DFT results

ScNiSn in Pnma was studied in DFT (r2SCAN), where its crystallographic density Dx equals 6.84 g/cm³, its cohesive energy equals 4.63 eV per atom and its DOS at the Fermi level equals 0.44 per eV per atom.
cubic perovskite BaNbO3 was studied in DFT (r2SCAN), where its crystallographic density Dx equals 6.70 g/cm³, its decomposition energy ΔEd (compound minus competing phases) equals -34 meV/atom and its cohesive energy equals 6.51 eV per atom.
Zn2Al3CrO8 in R-3m was studied in r²SCAN+U, where its crystallographic density Dx equals 4.82 g/cm³ and its decomposition energy ΔEd (compound minus competing phases) equals 2 meV/atom.
Ag3GaBr2Cl4 in P31m was studied in r²SCAN+D4, where its crystallographic density Dx equals 3.78 g/cm³.
Within r²SCAN+rVV10, SrTa2Cl12 in P-4 is found to have a crystallographic density Dx of 3.47 g/cm³, a decomposition energy ΔEd (compound minus competing phases) of 7 meV/atom and a cohesive energy of 4.19 eV per atom.
marcasite RuP2 was studied in r²SCAN+rVV10, where its crystallographic density Dx equals 6.23 g/cm³, its decomposition energy ΔEd (compound minus competing phases) equals -78 meV/atom and its cohesive energy equals 5.30 eV per atom. Experiment gives RuP2 (Pnnm) a density of 6.26 g/cm³ (loellingite, 298 K).
RuOF2 in C2/c was studied in DFT (r2SCAN), where its crystallographic density Dx equals 5.17 g/cm³, its decomposition energy ΔEd (compound minus competing phases) equals 4 meV/atom and its cohesive energy equals 4.38 eV per atom.
Within r²SCAN+D4, PNHBr5 in Cm is found to have a crystallographic density Dx of 2.99 g/cm³.
Within r²SCAN+rVV10, Cs3B2I9 in P-3m1 is found to have a crystallographic density Dx of 4.31 g/cm³, a cohesive energy of 2.63 eV per atom and a DOS at the Fermi level of 0.402 per eV per atom.
Within r²SCAN+U, Ni2Mn3F10 in C2/m is found to have a crystallographic density Dx of 4.34 g/cm³.
CuAl2-type TiN2 was studied in DFT (PBE), where its crystallographic density Dx equals 5.02 g/cm³, its decomposition energy ΔEd (compound minus competing phases) equals 414 meV/atom, its cohesive energy equals 6.01 eV per atom and its DOS at the Fermi level equals 0.15 per eV per atom.
Ti5Al11 in P4mm was studied in DFT (r2SCAN), where its crystallographic density Dx equals 3.55 g/cm³, its decomposition energy ΔEd (compound minus competing phases) equals 17 meV/atom, its cohesive energy equals 4.38 eV per atom and its DOS at the Fermi level equals 0.39 per eV per atom.